1. Ir9CoNb2 [P4/mmm]: r2SCAN E above hull 35 meV atom⁻¹, E_coh per atom 7.23 eV per atom, DOS at E_F 0.59 per eV per atom, bare Sommerfeld coefficient 16.7 mJ/(mol K²), density ρ 18.91 g/cc, formation energy per atom including spin-orbit coupling -0.417 eV per atom
2. In2Cu3Pt3 [Pmmm]: r2SCAN E above hull 58 meV atom⁻¹, E_coh per atom 4.52 eV per atom, DOS at E_F 0.24 per eV per atom, bare Sommerfeld coefficient 4.64 mJ/(mol K²), density ρ 13.86 g/cc, formation energy per atom including spin-orbit coupling -0.312 eV per atom
3. Cu2WS4 [P-42m]: r²SCAN+rVV10 entropy of lattice vibrations at 50 K 26.6 J/(mol K), entropy of lattice vibrations at 100 K 71.4 J/(mol K), entropy of lattice vibrations at 200 K 150.5 J/(mol K), entropy of lattice vibrations at 298 K 209.3 J/(mol K), entropy of lattice vibrations at 600 K 323.4 J/(mol K), entropy of lattice vibrations at 1000 K 410.9 J/(mol K)
4. ZnSnSbAs [Cc]: r²SCAN+rVV10, harmonic highest r2SCAN phonon frequency 239 1/cm, phonon entropy at 298 K calculated with r2SCAN 154.4 J/(mol K), most negative vibrational frequency with the r2SCAN meta-GGA (0 if all frequencies are real) 0 1/cm, one-dimensional root-mean-square displacement of antimony at 0 K from r2SCAN 0.0394 Å, average vibrational frequency of Sb (r2SCAN) 125 1/cm, ⟨F⟩_Sb (r²SCAN) 139 N/m
5. Nb2SrO5 [P2/m]: PET-MAD, harmonic, on a structure that the potential relaxed and DFT didn't ω_upper/ω_lower of the lowest phonon gap (MLIP, 1 if none) 1, ZPE (MLIP) 57.9 meV atom⁻¹, vibrational entropy at 298 K from a machine-learning potential 176.0 J/(mol K)
6. AgNiTi [I4mm]: PBEsol+DMFT electronic specific heat coefficient C_el/T 3.690 mJ/(mol K²)
7. TiWS4 [Cm]: PBEsol+DMFT electronic specific heat coefficient C_el/T 7.224 mJ/(mol K²)
8. Bi2Se3 [P-3m1]: r²SCAN+rVV10 entropy of lattice vibrations at 50 K 42.5 J/(mol K), entropy of lattice vibrations at 100 K 101.5 J/(mol K), entropy of lattice vibrations at 200 K 179.0 J/(mol K), entropy of lattice vibrations at 298 K 227.0 J/(mol K), entropy of lattice vibrations at 600 K 313.0 J/(mol K), entropy of lattice vibrations at 1000 K 376.5 J/(mol K); vs experiment: Bi2Se3 (R-3m): standard entropy 57.3 cal/(mol K) (298 K)